Task: estimate the DFT-LDA result for Al (space group I4/mmm).
Answer: unit cell volume 32.70 Å³, number of atoms in the cell 2 and volume per atom 16.35 Å³